Computed values

Ga<sub>3</sub>Fe<sub>2</sub>N<sub>5</sub> (space group #119), temperature: 300, mass of: Fe, mass: 140.0 by Boltzmann equation in r²SCAN, with Fe's mass set to 140 (remark: without scattering by spins) -> b-axis lattice thermal conductivity at 300 K (BTE, r2SCAN) with the atomic mass of one element changed 77.83 W m⁻¹ K⁻¹, κ<sub>L</sub> along c at 300 K (r2SCAN BTE, mass of one atomic species changed) 49.74 W m⁻¹ K⁻¹